Simulation summary

r2SCAN meta-GGA predicts that YScO₃ (Pmn2₁, No. 31) has a unit cell volume of 233.1 Å³ and a number of formula units Z of 4. r2SCAN meta-GGA gives Hf₄ZnC₂As (P-6m2, No. 187) a unit cell volume (8 atoms) of 128.4 Å³ and a volume per atom of 16.05 Å³. rVV10 gives C₆H₁₈B₃Cl₆N₃Pb₃ (R3c, No. 161) a unit cell volume (hexagonal axes) of 3276 Å³, a number of formula units Z of 6 and a volume per atom of 14.00 Å³. r2SCAN meta-GGA gives InBi (P4/nmm) a volume of the unit cell of 126.5 Å³, a number of atoms in the cell of 4 and a volume per atom of 31.63 Å³. r2SCAN meta-GGA predicts that Hf₃NiRh₂Al₃ (P-62m, No. 189) has a cell volume (Z = 1) of 147.1 Å³. MS0 gives Ba₂Ag₂ZrSe₄S (Cm, No. 8) a conventional cell volume (20 atoms) of 528.8 Å³. rigid-ion Morse (force field) predicts that Cu2O (Pn-3m) has a cell volume (Z = 2) of 77.87 Å³ and a volume per atom of 12.98 Å³. DFT (PBEsol) predicts that Zr2AgAl (Cmmm) has a cell volume (8 atoms) of 150.4 Å³. r2SCAN meta-GGA gives Ge₈Si₇C (R3m, No. 160) a unit-cell volume (hexagonal axes) of 971.1 Å³, a number of formula units Z of 3 and a volume per atom of 20.23 Å³. r²SCAN+U+rVV10 gives YbCo(OH)2Cl2 (Pm) a unit cell volume (Z = 2) of 231.4 Å³ and a volume per atom of 14.46 Å³. rev-vdW-DF2 predicts that ZrSe₅ (Cmcm, No. 63) has a unit cell volume of 631.8 Å³ and a number of formula units Z of 4. LDA+U predicts that Nd₂Ir₃Pt (R-3m, No. 166) has a cell volume V (hexagonal axes, 18 atoms) of 323.9 Å³. r2SCAN meta-GGA predicts that LiOsO₃ (R32, No. 155) has a cell volume (hexagonal axes, Z = 6) of 317.4 Å³. r2SCAN meta-GGA gives Fe₆CoPt₂ (I4/mmm, No. 139) a conventional cell volume (18 atoms) of 228.2 Å³ and a volume per atom of 12.68 Å³. r²SCAN+rVV10 gives InBF₄ (Pnma, No. 62) a cell volume (Z = 4) of 354.0 Å³ and a volume per atom of 14.75 Å³. MACE-MPA-0 (machine-learned potential) gives SrPbRhO4 (I4mm) a volume of the conventional unit cell (14 atoms) of 201.5 Å³ and a volume per atom of 14.39 Å³. MACE-MPA-0 (machine-learned potential) predicts that NaLaZr₂O₆ (R3, No. 146) has a volume of the conventional unit cell (hexagonal axes, Z = 3) of 421.1 Å³. HSE06 hybrid DFT predicts that PbGd2S4 (I-42d) has a unit cell volume (Z = 4) of 625.0 Å³ and a volume per atom of 22.32 Å³. r²SCAN+rVV10 predicts that HfTiMoO₇ (P2₁/m, No. 11) has a unit cell volume (20 atoms) of 239.2 Å³. DFT (PBEsol) predicts that Cs3RbI4 (Im-3m) has a unit-cell volume of 719.0 Å³, a number of formula units Z of 2 and a volume per atom of 44.94 Å³. r²SCAN+rVV10 gives Cd11Ge2Te11 (Pmm2) a volume of the unit cell (24 atoms) of 805.7 Å³. DFT (PBEsol) gives BeCu₂PbSe₄ (I-42m, No. 121) a volume of the conventional unit cell of 348.7 Å³ and a number of atoms in the cell of 16. AM05 gives TiNiCuAl (F-43m) a conventional cell volume of 204.2 Å³, a number of formula units Z of 4 and a volume per atom of 12.76 Å³. PET-MAD-S 1.6 (machine-learned potential) gives TiVGeSi₃ (C2, No. 5) a unit cell volume (12 atoms) of 163.2 Å³. r2SCAN meta-GGA predicts that Am₂O₂Cl (P-3m1, No. 164) has a unit cell volume (5 atoms) of 97.40 Å³ and a volume per atom of 19.48 Å³. HSE06 hybrid DFT predicts that Zn₆SeTe₅ (P3m1, No. 156) has a unit cell volume (12 atoms) of 336.5 Å³. r2SCAN meta-GGA gives GdMgBO4 (Pnma) a cell volume (Z = 4) of 303.0 Å³. PBE+U gives Ag₄Cu₃FeF₁₂ (P-1, No. 2) a unit cell volume of 268.4 Å³ and a number of formula units Z of 1. DFT (PBEsol) gives hexagonal antiperovskite BiBa₃N a cell volume (Z = 2) of 326.7 Å³. MACE-MPA-0 (machine-learned potential) predicts that SrCu₂Ag₃ (R3m, No. 160) has a cell volume (hexagonal axes) of 359.6 Å³ and a number of formula units Z of 3. r²SCAN+D4 predicts that LiB₂₄N₂₄ (P2/m, No. 10) has a unit cell volume of 429.2 Å³, a number of atoms in the cell of 49 and a volume per atom of 8.760 Å³. DFT (PBE) gives AgAsS₂ (Pc, No. 7) a cell volume V (8 atoms) of 172.2 Å³.